Simulation summary

formula & symmetry & method & result \\
\hline
Y$_{5}$Co$_{2}$Cu & #140 & r²SCAN & maximum sphere-projected spin moment 1.25 Bohr magnetons; relative energy of the lowest-lying non-altermagnetic spin structure (lowest altermagnet taken as zero) -32 meV per magnetic atom \\
C$_{18}$H$_{12}$Br$_{2}$MnN$_{6}$ & #2 & r2SCAN+rVV10 & maximum sphere-projected spin moment 4.06 Bohr magnetons \\
caledonite (Pb$_{5}$Cu$_{2}$(CO$_{3}$)(SO$_{4}$)$_{3}$(OH)$_{6}$) & - & r2SCAN+U+rVV10 & maximum sphere-projected spin moment 0.73 Bohr magnetons; average spin splitting in the highest 1 eV of occupied states 0.003 eV; average spin splitting within 1 eV above the conduction band minimum 0.001 eV; relative energy of the lowest-lying non-altermagnetic spin structure (lowest altermagnet taken as zero) 0.0 meV per magnetic atom \\
Ba$_{3}$U$_{4}$O$_{12}$ & #12 & r2SCAN+U & maximum sphere-projected spin moment 1.63 Bohr magnetons; relative energy of the lowest-lying non-altermagnetic spin structure (lowest altermagnet taken as zero) -1.2 meV per magnetic atom \\
ScTiAg$_{4}$ & #123 & r²SCAN & maximum sphere-projected spin moment 0.73 Bohr magnetons \\
RuSrF₆ & No. 166 & r²SCAN & maximum sphere-projected spin moment 1.18 Bohr magnetons \\
Ba4MnGa2S6F4 & Cmce & r²SCAN & maximum sphere-projected spin moment 4.40 Bohr magnetons; relative energy of the lowest-lying non-altermagnetic spin structure (lowest altermagnet taken as zero) -1.2 meV per magnetic atom \\
KAgZnCl$_{5}$ & #15 & r2SCAN+rVV10 & maximum sphere-projected spin moment 0.22 Bohr magnetons; average spin splitting in the highest 1 eV of occupied states 0.020 eV; average spin splitting within 1 eV above the conduction band minimum 0.015 eV; relative energy of the lowest-lying non-altermagnetic spin structure (lowest altermagnet taken as zero) 0.3 meV per magnetic atom \\
VRh4Zn2Ge & P4/mmm & r²SCAN & maximum sphere-projected spin moment 1.28 Bohr magnetons \\
K$_{2}$BiPuO$_{6}$ & #225 & r2SCAN+U & maximum sphere-projected spin moment 1.45 Bohr magnetons \\
Co$_{2}$Rh$_{5}$Ir$_{3}$ & #12 & r²SCAN & maximum sphere-projected spin moment 2.10 Bohr magnetons \\
Sr$_{3}$Rh$_{4}$Cu$_{2}$ & #12 & r²SCAN & maximum sphere-projected spin moment 0.45 Bohr magnetons \\